Formula	Space group	Method	B$_{0}$ [GPa]
BaSrAg2S2F2	P4mm	r2SCAN	61
Zr$_{3}$Ni$_{4}$Ge$_{2}$Si$_{2}$	#71	r2SCAN	173